According to r2SCAN, LaRhSi$_2$ in #62 has an absorptive part of the interband relative permittivity at 3 eV of 14 and an absorptive part of the interband relative permittivity at 5 eV of 8.8.
At the HSE06 level, Ba$_6$NaCd$_2$In$_3$ in #71 (-1% biaxial strain in the (010) plane) shows an average DOS within approximately ±0.4 eV of the Fermi level of 0.702 states/eV per atom, a strain energy of 0.634 meV/atom and a mean biaxial stress (tension positive) of -0.317 GPa.
According to PET-MAD-S 1.6 (machine-learned potential), TiZn in #129 has a lowest ω$_{opt}$(Γ) (< 0 if imaginary) of 132.6 1/cm.
At the r2SCAN level, Ni$_3$Rh$_2$Ga$_8$ in #65 shows a (ρλ)_max (worst transport axis) of 17.1 ×10⁻¹⁶ Ω m².
At the r2SCAN+rVV10 level, Na$_2$CeSn$_3$Se$_6$ in #12 shows a calculated energy band gap of 0.42 eV.
At the r2SCAN level, In$_2$SiF$_6$ in #12 shows a cell volume per atom of 16.0 A^3/atom.
At the r2SCAN+rVV10 level, AgSbCl$_6$ in #84 shows an energy above the convex hull of 0.0 meV/atom, an atomisation energy per atom of 2.62 eV atom⁻¹, a mass per unit volume of 3.64 g/cc and a heat of formation with spin-orbit effects included of -0.881 eV atom⁻¹.
According to r2SCAN, Ni$_2$AuSn$_4$ in #166 has a wavelength of the dip in reflectivity of 590 nm and a reflectivity at the dip of 58 %.
According to r2SCAN, HfZr2C in C2/m (no spin) has a mass per unit volume of 8.17 g/cc, an atomisation energy per atom of 6.80 eV atom⁻¹ and a density of states at the Fermi level of 0.915 per eV per atom.
At the r2SCAN level, FrPN$_2$ in #15 shows a N NQCC (absolute value) of 2.32 MHz and a highest N NQR frequency of 1.99 MHz.
According to r2SCAN, K$_2$SnTe$_3$(001) in #64 has a surface ionisation energy of 5.48 eV.
According to r2SCAN, Sc$_2$Zn$_3$ in #63 has a Fermi-level density of states of 0.57 per eV per atom.
According to r2SCAN, SrCo$_2$Al$_9$ in #191 has a plasma energy ħω_p of 3.3 eV, an rms electron speed at E$_F$ of 0.75 ×10⁶ m/s, an electronic density of states N(E$_F$) for both spin directions of 0.13 per eV per atom, a total e–ph coupling constant of 0.12, a transport EPC parameter of 0.13 and an energy below which phonons contribute 50% of the transport coupling constant λ$_{tr}$ of 28 meV.
At the r2SCAN level, Nb2NiIr5 in Amm2 shows a mean imaginary part of the interband dielectric function from 800 to 2500 nm of 40.
According to HSE12, Hf2Se3 in C2/m has a calculated energy band gap of 0.00 eV.
According to r2SCAN+rVV10, Tb(OH)2Cl in P21/m has a one-dimensional r.m.s. amplitude of vibration of terbium atoms at 298 K of 0.080 Å, a one-dimensional r.m.s. amplitude of vibration of oxygen atoms at 298 K of 0.089 Å, a one-dimensional r.m.s. amplitude of vibration of hydrogen atoms at 298 K of 0.163 Å and a one-dimensional r.m.s. amplitude of vibration of chlorine atoms at 298 K of 0.106 Å.
At the HSE06 level, NaFePb$_2$O$_6$ in #146 shows a calculated energy band gap of 0.98 eV.
At the r2SCAN+rVV10 level, P$_2$H$_4$I$_3$ in #15 shows an absorptive part of the interband relative permittivity at 0.5 eV of 23, an absorptive part of the interband relative permittivity at 0.75 eV of 3.3, an absorptive part of the interband relative permittivity at 1 eV of 1.0, an absorptive part of the interband relative permittivity at 1.25 eV of 0.65, an absorptive part of the interband relative permittivity at 1.5 eV of 0.59 and an absorptive part of the interband relative permittivity at 2 eV of 0.49.
According to r2SCAN shifted to the HSE06 gap, Ba(OH)2 in P21/c has a RI (long-wavelength limit) of 1.70, an electronic dielectric constant of 2.90, a real part of the complex refractive index at 589 nm of 1.72, a long-wavelength birefringence of 0.009, a 589 nm birefringence of 0.010 and an Abbe value of 55.
According to HSE06, MnHfTaO$_6$ in #102 has a magnitude of the largest Mn magnetic moment within atomic spheres of 3.40 μB.
According to HSE12s, CsRb$_4$I$_5$ in #71 has a θ$_D$^el of 105.7 K.
At the PBEsol+DMFT level, LaFeSi$_2$ in #12 shows a largest paramagnetic-state d-shell local moment at long times of 0.395 μB, a largest equal-time local magnetic moment of any d shell of 1.728 μB and a ratio of the quasiparticle effective mass to the band mass of 1.357.
At the r2SCAN+U level, CaMn$_3$Ga$_4$O$_{12}$ in #204 shows an unscreened Drude plasma energy of 1.28 eV, a lowest plasmon energy ħω_pl of 20.39 eV, a solar absorptivity of the opaque material of 85 %, a luminous transmittance of a 10 nm thick film of 94 % and a mean imaginary part of the interband dielectric function from 800 to 2500 nm of 2.7.
According to r2SCAN, TlY(SeO$_4$)$_2$ in #12 has a cell volume per atom of 18.2 A^3/atom.
According to PBEsol, AuCuGa$_2$O$_4$ in #187 has an elastic stiffness c33 of 476.0 GPa, an elastic stiffness c44 of 29.81 GPa, a Hill-averaged Poisson ratio of 0.342, a longitudinal wave velocity of the polycrystalline aggregate of 5.472 km/s, an aggregate shear-wave velocity V$_S$ of 2.679 km/s and a θ$_D$^el of 397.8 K.
According to PBEsol, Y$_3$Zn$_2$Ga in #164 (+2.4% biaxial strain in the (0001) plane) has an average DOS within approximately ±0.2 eV of the Fermi level of 0.918 states/eV per atom, a strain energy of 12.13 meV/atom and a mean biaxial stress (tension positive) of 3.523 GPa.
At the r2SCAN level, migration of the O interstitial in GaN (q=0) shows a migration energy for two-dimensional diffusion in the (0 0 1) plane of 1.80 eV and an activation barrier for 3D migration (upper bound) of 1.83 eV.
At the r2SCAN+rVV10 level, Cs$_2$PaNpS$_4$ in #10 shows a ΔE$_f$ of -1.82 eV atom⁻¹.
According to r2SCAN+U, K$_2$U$_3$TaO$_{12}$ in #12 has a m*$_{DOS}$ (electrons) of 22 m_e, an effective density of states in the conduction band at 300 K of 2.7e+21 cm^-3, an energy difference from the first conduction band to the next with the same spin of 0.00 eV, a valence-band density-of-states effective mass of 21 m_e, a N$_v$ at 300 K of 2.5e+21 cm^-3 and a separation of the two highest valence bands in the VBM spin channel of 0.93 eV.
According to r2SCAN+rVV10, MgPo in #216 has a Mg–Po nearest-neighbor distance of 2.87 Å.
At the r2SCAN level, Sr$_4$GaSn in #15 shows an electronic density of states N(E$_F$) with SO coupling of 0.33 per eV per atom.
According to r2SCAN+rVV10, ZrTe$_3$ in #11 has a shear modulus of 19 GPa and a modulus of elasticity in tension of 47 GPa.